* V$_5$O$_6$ [Fddd, orthorhombic], element: Li: r²SCAN mean binding energy of Li in the voids 1.44 eV, mean voltage on filling with Li 1.44 V, swelling on filling with Li 1.3 %, energy above rivals once filled with Li 14 meV per atom, largest strain on filling it with Li 1.3 %
* Au$_2$GeBi [R3m, rhombohedral]: r²SCAN electrons per atom (filled shells, Bi 6s) 1.9, band centre from the Fermi level (filled shells, Bi 6s) -11.00 eV, electrons per atom (filled shells, Bi 6p) 3.1, band centre from the Fermi level (filled shells, Bi 6p) -3.26 eV
* ScRhAu2 [I-4m2]: r²SCAN energy of formation -0.67 eV per atom
* γ-Rh$_2$Zn$_{11}$: r²SCAN volume 14.0 Å³ per atom
* V4Pt5Au [P4/mmm]: r²SCAN calculated band gap 0.00 eV
* MnFe2 [C2/m]: r²SCAN states at the Fermi level 0.68 per eV per atom
* KLiFeCl4 [P21]: HSE06 calculated band gap 3.89 eV
* ZrFeIrAl [F$\bar{4}$3m, cubic]: r²SCAN energy above hull 122 meV/atom, cohesive energy 5.91 eV/atom, density 10.29 g/cm³, formation energy with spin-orbit coupling -0.640 eV/atom
* AgCuHgSiS$_4$ [I$\bar{4}$, tetragonal], vacancy on the Cu sublattice, in the growth that favours it most: r2SCAN with HSE06 band edges formation energy with Fermi level at valence band top (charge +1) 1.34 eV, formation energy with Fermi level at valence band top (charge 0) 0.97 eV, formation energy with Fermi level at valence band top (charge -1) 1.03 eV
* Ta$_2$AlC(0001) on a Si$_3$Ge(112) [diamond structure (110)] substrate: r2SCAN+rVV10 shortest distance across 2.54 Å, interface dipole 0.34 eV
* Li3Fe(CO3)(PO4) [P21/m]: r2SCAN+U Curie Weiss temperature -11 K
* LuYO$_4$ (010) surface [Cm, monoclinic], 7.3 Å film: r2SCAN+D3(BJ)-ATM calculated band gap 3.21 eV
* CaMg$_2$N$_2$ (calcium magnesium nitride) [P$\bar{3}$m1, trigonal], native N interstitial, in the growth that favours it most: r2SCAN with HSE06 band edges formation energy with Fermi level at valence band top (charge -3) 11.43 eV
* Ag$_2$PuO$_4$ [P2/m, monoclinic]: r²SCAN net moment 0.29 μB per atom
* AlGeSb [P$\bar{3}$m1, trigonal]: MACE-MPA-0 (machine-learned potential) volume 28.3 Å³ per atom
* Co$_3$InSn$_2$ [P6/mmm, hexagonal]: r²SCAN nearest neighbours (Co–Sn) 2.61 Å, nearest neighbours (Co–In) 2.65 Å
* NiRhPt$_2$ [P4/mmm, tetragonal]: r²SCAN colour CIELAB (L*) 88, colour CIELAB (a*) 0.00, colour CIELAB (b*) 4, colour CIELAB (C*) 4
* Co4PdPt3 [P-6m2]: OFR2 volume 13.1 Å³ per atom
* Mg$_2$SnSiN$_4$ [I$\bar{4}$2m, tetragonal], -3% uniaxial strain along [100]: PET-OMat-S+D3(BJ) (machine-learned potential) energy relative to the unstrained cell 3.138 meV/atom, uniaxial stress, positive in tension -2.675 GPa
* monoclinic dysprosium(III) oxide, at 300 K: r²SCAN lattice thermal conductivity within one 100 nm grain (a) 2.5 W/(m K), lattice thermal conductivity within one 100 nm grain (b) 3.4 W/(m K), lattice thermal conductivity within one 100 nm grain (c) 2.4 W/(m K)
* Ag$_2$AlSbTe$_4$ [I$\bar{4}$, tetragonal]: r²SCAN refractive indices for light polarised (across c) 3.290, refractive indices for light polarised (along c) 3.333
* MnRhSi [P$\bar{6}$2m, hexagonal]: r²SCAN resistivity times mean free path along worst axis 43.4 ×10⁻¹⁶ Ω m², spin polarisation of current -12 %
* GaF$_3$ (gallium trifluoride) [Cmcm, orthorhombic]: r²SCAN shear modulus 48 GPa, Young's modulus 108 GPa
* K$_2$NaAu$_2$ [P4$_2$/mnm, tetragonal]: r²SCAN energy of formation -0.24 eV per atom
* IrBiP [P2$_1$/c, monoclinic], n-type conduction: HSE06 + spin-orbit coupling highest power factor over relaxation time (300 K) 8.2 ×10¹⁰ W/(m K² s), highest power factor over relaxation time (600 K) 25 ×10¹⁰ W/(m K² s), highest power factor over relaxation time (900 K) 44 ×10¹⁰ W/(m K² s)
* Sc$_2$CoSn$_2$ [I4$_1$/amd, tetragonal]: r²SCAN bulk modulus 89 GPa
* FrNiPS$_4$ [I4/mcm, tetragonal]: r2SCAN+rVV10 shifted to the HSE06 gap refractive index at long wavelengths 1.94, electronic permittivity 3.75, refractive index at 589 nm 2.00, birefringence at long wavelengths 0.304, birefringence at 589 nm 0.365, Abbe number 19
* AgZnNi2F8 [C2/m]: HSE06 electronic permittivity 2.71, refractive index 1.65, birefringence 0.139, reflectance below the gap 0.060, electronic polarisability 12.6 Å³ per formula unit
* YPtCu [P-6m2]: r²SCAN mean Bader charge (Y) 1.82 e, mean Bader charge (Pt) -1.51 e, mean Bader charge (Cu) -0.32 e
* Ca$_2$YHfBi$_4$ [P2/m, monoclinic]: r2SCAN+rVV10 reflectance (450 nm) 31 %, reflectance (550 nm) 34 %, reflectance (633 nm) 42 %, reflectance (650 nm) 44 %
* CrVO4-type titanium(III) orthophosphate [Cmcm, orthorhombic]: r2SCAN+U rms displacement along one axis at 0 K (Ti) 0.040 Å, rms displacement along one axis at 0 K (P) 0.038 Å, rms displacement along one axis at 0 K (O) 0.054 Å
* ZrTi$_2$ (21$\bar{3}$0) surface [P6/mmm, hexagonal]: r²SCAN surface energy 2.05 J/m²